Simulation summary

Formula, Symmetry, Method, Remark, Formation energy [eV per atom]
tetragonal FeMnAs, #129, r2SCAN, -, -0.3
TaPt6Sn, P4/mmm, LDA, doubtful: it includes the strain energy of another functional's geometry, -0.5
cubic PtMoHf2, #225, HSE06, -, -0.7
monoclinic ThAg2Cs2S4, #12, r²SCAN+rVV10, -, -1.4